{"compound": "Zr₄Ru₇Ge₆", "space_group": "Im3̄m", "system": "neutral ruthenium antisite on the germanium site (RuGe), 34-atom supercell, elemental reference states", "method": "r²SCAN", "formation energy E_f [eV]": 1.67}
{"compound": "C₁₃H₁₃OP", "space_group": "Pc", "method": "r²SCAN+rVV10", "calculated lowest direct bandgap [eV]": 3.90}
{"compound": "AlGaSbBi", "space_group": "I2₁2₁2₁", "method": "r²SCAN+SOC", "calculated bandgap energy [eV]": 0.00}
{"compound": "rutile GeO₂", "space_group": "P4₂/mnm", "system": "germanium monovacancy (VGe)", "method": "HSE", "remark": "the host may rearrange around v_Ge(-1); v_Ge can rearrange into a lower defect", "(−/2−) CTL above the VBM [eV]": 1.76, "(−/2−) CTL below the CBM [eV]": 1.98}
{"compound": "SnTiS₂Se₂", "space_group": "P3m1", "system": "under 8 GPa pressure", "method": "TPSSh", "remark": "doubtful: the gap is so narrow that the bands may be crossed or inverted", "calculated bandgap energy [eV]": 0.13}
{"compound": "CaIn₄Ga₂", "space_group": "Cmmm", "method": "r²SCAN", "ΔEf [eV per atom]": -0.18}
{"compound": "ThB₄O₈", "space_group": "C2/c", "method": "r²SCAN", "slope of Eg versus pressure [meV/GPa]": 27.8, "calculated band gap volume deformation potential [eV]": -4.62, "calculated volume deformation potential of the minimum direct band gap [eV]": -5.75, "bulk modulus (K) [GPa]": 166}
{"compound": "Ba2V3O9", "space_group": "P21", "system": "+0.5% biaxial strain in the (001) plane", "method": "r²SCAN", "longest Ba–X distance (X = first-shell neighbor) [angstrom]": 3.185, "ε⊥ (normal to the (001) plane) [%]": -0.248}
{"compound": "W₂AlC", "space_group": "P6₃/mmc", "system": "biaxially strained by -2.25% in the (101̄0) plane, cell otherwise fixed", "method": "GGA-PBEsol", "lowest zone-center optical phonon frequency (negative if imaginary) [1/cm]": 63.65}
{"compound": "Rb₂Zn₃BeF₁₂", "space_group": "R3̄m", "method": "HSE", "size of the largest magnetic moment inside any zinc atomic sphere [μ_B]": 0.20, "size of the largest magnetic moment inside any fluorine atomic sphere [μ_B]": 0.15}
{"compound": "HfNb₅Mo₄", "space_group": "P4/mmm", "method": "r²SCAN", "5d-projected electron count per Hf site in the occupied bands": 3.0, "occupied Hf 5d band center relative to the Fermi level [eV]": -1.51, "4d-projected electron count per Nb site in the occupied bands": 4.2, "occupied Nb 4d band center relative to the Fermi level [eV]": -1.99, "4d-projected electron count per Mo site in the occupied bands": 5.3, "occupied Mo 4d band center relative to the Fermi level [eV]": -1.99}
{"compound": "amorphous Si54C46 at 2.253 g/cm³", "method": "r²SCAN+rVV10", "remark": "a learned potential made the glass", "Cahill minimum lattice thermal conductivity at 300 K [W/(m·K)]": 1.3, "high-temperature k_min from the Cahill model [W/(m·K)]": 1.8, "vL [km/s]": 8.65, "vT [km/s]": 5.55}
{"compound": "Ca₂HgO₂Br₂", "space_group": "C2/m", "method": "r²SCAN", "incompressibility [GPa]": 47}
{"compound": "Li₄NiRuO₆", "space_group": "C2", "method": "r²SCAN+U", "net magnetic moment μ [Bohr magnetons per atom]": 0.00}
{"compound": "chalcopyrite AgGaSe₂", "space_group": "I4̄2d", "method": "r²SCAN", "unit-cell edge length a [angstrom]": 6.015, "c-axis lattice parameter [angstrom]": 11.00, "calculated density [g/cm3]": 5.600, "mean distance to the closest neighbouring atom [angstrom]": 2.480, "shortest Ag nearest-neighbor distance [angstrom]": 2.652, "lab value": "a = 5.96 Å, density = 5.84 g/cm³ (chalcopyrite, X-ray)"}
{"compound": "amorphous germanium-silicon-tellurium-selenium (6 at.% Ge, 10 at.% Si, 49 at.% Te and 35 at.% Se)", "method": "r²SCAN+rVV10", "remark": "a learned potential made the glass; the alloy has partly unmixed", "mass density (ρ) [g/cm3]": 4.78}